## YMg4Rh2 [P42/mnm]
r2SCAN results
mean net atomic charge of Y from Bader analysis: 1.68 e
mean net atomic charge of Mg from Bader analysis: 1.41 e
mean net atomic charge of Rh from Bader analysis: -3.66 e

## BaAcON [Pca2_1, no. 29]
r2SCAN+rVV10 results
mean net atomic charge of Ba from Bader analysis: 1.44 e
mean net atomic charge of Ac from Bader analysis: 1.96 e
mean net atomic charge of O from Bader analysis: -1.48 e
mean net atomic charge of N from Bader analysis: -1.91 e

## Hg3BeSe4 [I-42m, no. 121]
r2SCAN+rVV10 results
mean net atomic charge of Hg from Bader analysis: 0.44 e
mean net atomic charge of Be from Bader analysis: 1.63 e
mean net atomic charge of Se from Bader analysis: -0.74 e

## BaPtBi [P-6m2, no. 187]
r2SCAN+rVV10 results
mean net atomic charge of Ba from Bader analysis: 1.33 e
mean net atomic charge of Pt from Bader analysis: -1.08 e
mean net atomic charge of Bi from Bader analysis: -0.25 e

## Y3MnGa12 [P4/mmm, no. 123]
r2SCAN results
mean net atomic charge of Y from Bader analysis: 1.48 e
mean net atomic charge of Mn from Bader analysis: 0.51 e
mean net atomic charge of Ga from Bader analysis: -0.41 e

## ZrTiW [Imma, no. 74]
r2SCAN results
mean net atomic charge of Zr from Bader analysis: 1.09 e
mean net atomic charge of Ti from Bader analysis: 0.69 e
mean net atomic charge of W from Bader analysis: -1.78 e

## Zn5Ga2Al4 [C2/m, no. 12]
r2SCAN results
mean net atomic charge of Zn from Bader analysis: -0.28 e
mean net atomic charge of Ga from Bader analysis: -0.19 e
mean net atomic charge of Al from Bader analysis: 0.45 e

## CoAlIrO6 [P-31c, no. 163]
r2SCAN+U results
mean net atomic charge of Co from Bader analysis: 1.60 e
mean net atomic charge of Al from Bader analysis: 2.59 e
mean net atomic charge of Ir from Bader analysis: 2.31 e
mean net atomic charge of O from Bader analysis: -1.08 e

## CaAs2 [Cmcm, no. 63]
r2SCAN results
mean net atomic charge of Ca from Bader analysis: 1.40 e
mean net atomic charge of As from Bader analysis: -0.70 e

## KMgBi [P4/nmm, no. 129]
r2SCAN+rVV10 results
mean net atomic charge of K from Bader analysis: 0.75 e
mean net atomic charge of Mg from Bader analysis: 1.50 e
mean net atomic charge of Bi from Bader analysis: -2.24 e

## Y2Ag2Ge3 [Cmcm, no. 63]
r2SCAN results
mean net atomic charge of Y from Bader analysis: 1.66 e
mean net atomic charge of Ag from Bader analysis: -0.38 e
mean net atomic charge of Ge from Bader analysis: -0.85 e

## Ca4PbBiF [Cmcm, no. 63]
r2SCAN+rVV10 results
mean net atomic charge of Ca from Bader analysis: 1.38 e
mean net atomic charge of Pb from Bader analysis: -2.49 e
mean net atomic charge of Bi from Bader analysis: -2.11 e
mean net atomic charge of F from Bader analysis: -0.93 e

## Li8AmO6 [R-3, no. 148]
r2SCAN results
mean net atomic charge of Li from Bader analysis: 0.88 e
mean net atomic charge of Am from Bader analysis: 2.22 e
mean net atomic charge of O from Bader analysis: -1.54 e

## Y7SbSe5 [Cmcm, no. 63]
r2SCAN+rVV10 results
mean net atomic charge of Y from Bader analysis: 1.51 e
mean net atomic charge of Sb from Bader analysis: -2.26 e
mean net atomic charge of Se from Bader analysis: -1.67 e

## CsK2Np3S8 [Pc]
r2SCAN+rVV10 results
mean net atomic charge of Cs from Bader analysis: 0.82 e
mean net atomic charge of K from Bader analysis: 0.84 e
mean net atomic charge of Np from Bader analysis: 2.05 e
mean net atomic charge of S from Bader analysis: -1.08 e

## La7PtBr12 [R-3, no. 148]
r2SCAN+rVV10 results
mean net atomic charge of La from Bader analysis: 1.66 e
mean net atomic charge of Pt from Bader analysis: -2.74 e
mean net atomic charge of Br from Bader analysis: -0.74 e

## Mn2Ni9Ir [P4/mmm, no. 123]
r2SCAN results
mean net atomic charge of Mn from Bader analysis: 0.68 e
mean net atomic charge of Ni from Bader analysis: -0.09 e
mean net atomic charge of Ir from Bader analysis: -0.52 e

## RuO2 [Pa-3]
r2SCAN results
mean net atomic charge of Ru from Bader analysis: 1.84 e
mean net atomic charge of O from Bader analysis: -0.92 e

## ScTiSn [P4/nmm, no. 129]
r2SCAN results
mean net atomic charge of Sc from Bader analysis: 1.46 e
mean net atomic charge of Ti from Bader analysis: 0.63 e
mean net atomic charge of Sn from Bader analysis: -2.09 e

## ScFe2Ge2 [Pbcm, no. 57]
r2SCAN results
mean net atomic charge of Sc from Bader analysis: 1.55 e
mean net atomic charge of Fe from Bader analysis: -0.09 e
mean net atomic charge of Ge from Bader analysis: -0.69 e

## PdPt6Cu [P4/mmm, no. 123]
r2SCAN results
mean net atomic charge of Pd from Bader analysis: 0.18 e
mean net atomic charge of Pt from Bader analysis: -0.11 e
mean net atomic charge of Cu from Bader analysis: 0.50 e

## CsKCuAs [P2_1/m, no. 11]
r2SCAN+rVV10 results
mean net atomic charge of Cs from Bader analysis: 0.67 e
mean net atomic charge of K from Bader analysis: 0.74 e
mean net atomic charge of Cu from Bader analysis: -0.10 e
mean net atomic charge of As from Bader analysis: -1.31 e

## Ti3Sn [Pm-3n, no. 223]
r2SCAN results
mean net atomic charge of Ti from Bader analysis: 0.60 e
mean net atomic charge of Sn from Bader analysis: -1.80 e

## Ca6MgPd2 [Immm, no. 71]
r2SCAN results
mean net atomic charge of Ca from Bader analysis: 1.14 e
mean net atomic charge of Mg from Bader analysis: -1.65 e
mean net atomic charge of Pd from Bader analysis: -2.61 e

## ordered Mg0.5Zn2.5Au2 [C2/m, no. 12]
r2SCAN results
mean net atomic charge of Mg from Bader analysis: 1.63 e
mean net atomic charge of Au from Bader analysis: -0.93 e
mean net atomic charge of Zn from Bader analysis: 0.42 e

## Au14InSn [P4/mmm, no. 123]
r2SCAN results
mean net atomic charge of Au from Bader analysis: -0.13 e
mean net atomic charge of In from Bader analysis: 0.94 e
mean net atomic charge of Sn from Bader analysis: 0.86 e

## Li2AuIn [F-43m, no. 216]
r2SCAN results
mean net atomic charge of Li from Bader analysis: 0.86 e
mean net atomic charge of Au from Bader analysis: -1.62 e
mean net atomic charge of In from Bader analysis: -0.10 e

## Zr4Al11Ge [Pmmm, no. 47]
r2SCAN results
mean net atomic charge of Zr from Bader analysis: 0.88 e
mean net atomic charge of Al from Bader analysis: -0.19 e
mean net atomic charge of Ge from Bader analysis: -1.42 e

## C14H11O4Rb [C2/c, no. 15]
r2SCAN+rVV10 results
mean net atomic charge of Rb from Bader analysis: 0.91 e
mean net atomic charge of H from Bader analysis: 0.11 e
mean net atomic charge of C from Bader analysis: 0.21 e
mean net atomic charge of O from Bader analysis: -1.27 e

## NaGeTeO5 [C2/c, no. 15]
r2SCAN results
mean net atomic charge of Na from Bader analysis: 0.90 e
mean net atomic charge of Ge from Bader analysis: 2.45 e
mean net atomic charge of Te from Bader analysis: 2.95 e
mean net atomic charge of O from Bader analysis: -1.26 e

## LiFeF5 [C2/c, no. 15]
r2SCAN+U results
mean net atomic charge of Li from Bader analysis: 0.93 e
mean net atomic charge of Fe from Bader analysis: 2.26 e
mean net atomic charge of F from Bader analysis: -0.64 e

## Sc2Mo3Si4 [Pnma]
r2SCAN results
mean net atomic charge of Sc from Bader analysis: 1.53 e
mean net atomic charge of Mo from Bader analysis: 0.13 e
mean net atomic charge of Si from Bader analysis: -0.86 e